When CoZrSc in No. 8 is calculated with r2SCAN meta-GGA, the theoretical bandgap energy is 0.0 eV.

When PaCaLi2Se4 in No. 119 is calculated with r2SCAN meta-GGA, the theoretical bandgap energy is 0.8 eV.

We ran HSE06+D3 on rutile chromium dioxide and found that its theoretical bandgap energy is 0.0 eV.

We ran r2SCAN meta-GGA on Ta4N2PAs in No. 187 (fixed V4N2PAs cell) and found that its theoretical bandgap energy is 0.0 eV.

When ReK3N3 in No. 14 is calculated with an optimally tuned hybrid with spin-orbit coupling, the theoretical bandgap energy is 3.5 eV.

We ran HSE06 hybrid DFT on C2H8Br2N2Zn in No. 46 and found that its theoretical bandgap energy is 5.5 eV.

We ran r2SCAN meta-GGA on PtLa2RaO5 in No. 127 and found that its theoretical bandgap energy is 2.8 eV.

We ran HSE06 hybrid DFT on Al2InN3 in No. 36 and found that its theoretical bandgap energy is 3.5 eV.

When CaSiF6 (calcium fluorosilicate) in No. 225 is calculated with HSE06 hybrid DFT, the theoretical bandgap energy is 9.8 eV.

We ran LAK on Ir3RuO8 in Immm (+3% uniaxial strain along [100]) and found that its theoretical bandgap energy is 0.0 eV.

We ran PBEsol+D3(BJ) on In4Al2P3As3 in P3m1 and found that its theoretical bandgap energy is 0.5 eV.

When Tl2CdSiSe4 in No. 121 is calculated with DD-RSH-CAM+SOC, the theoretical bandgap energy is 1.3 eV.

When Lu2NBr3 in No. 12 is calculated with HSE06 hybrid DFT, the theoretical bandgap energy is 2.9 eV.

When Al2La6SiS14 in No. 143 is calculated with HSE06 hybrid DFT, the theoretical bandgap energy is 2.9 eV.

When BeZnSnPbAs4 in I-4 is calculated with HSE06 hybrid DFT, the theoretical bandgap energy is 0.4 eV.

When ordered W0.5Mo0.5TeS in No. 31 is calculated with HSE06 hybrid DFT, the theoretical bandgap energy is 0.1 eV.